Computed values

When GeZrN₂ (space group P4/mmm) is calculated with PET-OMat-S (machine-learned potential), the cell volume V is 48.99 Å³ and the number of atoms in the cell is 4.

We ran HSE06 on the cesium thallium vanadium selenide Cs₂TlVSe₄ (space group I4̄2m) and found that its cell volume V is 587.8 Å³, its number of formula units Z is 2 and its volume per atom is 36.74 Å³.

We ran r2SCAN on the zirconium ruthenium silicide Zr₂Ru₃Si₄ (space group C2/c) and found that its cell volume V (72 atoms) is 1068 Å³.

When the titanium nickel arsenide TiNiAs (space group Pnma) is calculated with PBEsol, the cell volume V (Z = 4) is 160.3 Å³.

We ran SevenNet-0 (machine-learned potential) on the niobium selenide Nb₂Se₃ (space group P2₁/m) and found that its cell volume V (10 atoms) is 209.3 Å³.

We ran PET-OMAD-S (machine-learned potential) on ordered Y₃Sc₀.₅In₀.₅N₄ (space group R3̄m) and found that its cell volume V (hexagonal axes) is 655.5 Å³ and its number of atoms in the cell is 48.

When Sr₈MgIn₂ intermetallic (space group Immm) is calculated with PET-OMat-S (machine-learned potential), the cell volume V (22 atoms) is 930.3 Å³.

When InB₄P₃Sb₂ (space group R3m) is calculated with vdW-DF2, the cell volume V (hexagonal axes) is 543.5 Å³, the number of formula units Z is 3 and the volume per atom is 18.12 Å³.